Calculated properties

karrooite (MgTi2O5) (Cmcm) | r2SCAN meta-GGA | cell volume (32 atoms): 363.8 Å³